r2SCAN+rVV10 gives Cs2AgGaBr4Cl2 [I4/mmm] a modulus of rigidity of 14 GPa and a Young's modulus E of 37 GPa. r²SCAN predicts that hexagonal Sc2Pd [P-62m, hexagonal] has a real permittivity ε′ at 633 nm of 0.00 and an ε_2 at 633 nm of 11. r²SCAN gives cubic Cu3Ge (copper germanide) [Pm-3m, cubic] a Cu–Cu nearest-neighbor distance of 2.60 Å and a first-neighbor distance r(Cu–Ge) of 2.60 Å. r²SCAN gives orthorhombic EuAuIn [Pnma, orthorhombic] an imaginary part of the interband dielectric function at 3 eV of 9.0 and an imaginary part of the interband dielectric function at 5 eV of 6.4. GGA-PBEsol gives tetragonal Zr4SeS3 [I4mm, tetragonal] a mean atomic volume of 18 Å3/atom. r²SCAN predicts that monoclinic La6Pt3Ge [P21/m, monoclinic] has a mean net atomic charge of La from Bader analysis of 1.32 e, a mean net atomic charge of Pt from Bader analysis of -2.01 e and a mean net atomic charge of Ge from Bader analysis of -1.88 e. r²SCAN predicts that monoclinic La2ScAlO6 [P21/c, monoclinic] has an average self-force constant of La of 183 N/m, an average self-force constant of Sc of 307 N/m, an average self-force constant of Al of 290 N/m and an average self-force constant of O of 181 N/m. r²SCAN predicts that tetragonal TiMoN2 [P4/mmm, tetragonal] has a principal EFG component V_zz at the Ti site of 1.42 ×10²¹ V/m², an electric field gradient asymmetry η at the titanium nucleus of 0.00, a magnitude of C_Q(Ti) of 8.45 MHz, a maximum titanium nuclear quadrupole resonance (NQR) frequency of 1.81 MHz, a principal EFG component V_zz at the Mo site of -2.43 ×10²¹ V/m² and an electric field gradient asymmetry η at the molybdenum nucleus of 0.00. r²SCAN predicts that tetragonal MgCu4Zn3 [P4/mmm, tetragonal] has a real permittivity ε′ at 633 nm of -11 and an ε_2 at 633 nm of 2.2. HSEsol predicts that orthorhombic Cs2ZnTiS4 [Fddd, orthorhombic] has an electronic contribution to the dielectric constant of 3.69, a lowest optical phonon frequency at Γ of 19 cm^-1 and a highest optical phonon frequency for q → 0 including the nonanalytic term of 484 cm^-1. DD-RSH-CAM predicts that C on N's site in La5O2NS4 [C2/m] (remark: further charges may be stable) has a transition level ε(+3/+2) measured from the VBM of 1.61 eV, a transition level ε(+3/+2) measured down from the CBM of 1.06 eV, a transition level ε(+2/+1) measured from the VBM of 1.87 eV, a transition level ε(+2/+1) measured down from the CBM of 0.79 eV, a transition level ε(+1/−1) measured from the VBM of 2.12 eV and a transition level ε(+1/−1) measured down from the CBM of 0.55 eV. GW (G₀W₀@PBEsol) gives cubic VRu3 [Pm-3m, cubic] a calculated E_gap of 0.0 eV.